Computed values

Calculations on triclinic C16H12NiO12 (P-1, no. 2) with r2SCAN+rVV10 yield a formation enthalpy of -0.7 eV/atom. With r2SCAN+rVV10, we obtain for monoclinic Ag2Nb2S5 (P21/m, no. 11) a formation enthalpy of -0.9 eV/atom. Calculations on orthorhombic silver chromate with HSEsol yield a formation enthalpy of -0.9 eV/atom. Measurements on Ag2CrO4 (Pnma) find a formation enthalpy of -731.74 kJ/mol (298 K). Calculations on Cu2NiMn3O8 (R-3m) with r2SCAN meta-GGA yield a formation enthalpy of -1.6 eV/atom.